Calculated properties

tetragonal MgGeP₂ (I4̄2d) was studied in derived from r2SCAN and from AFQMC on cohesion (with the RPA's size correction), where its cohesive energy by AFQMC per volume equals 0.1615 eV/Å³.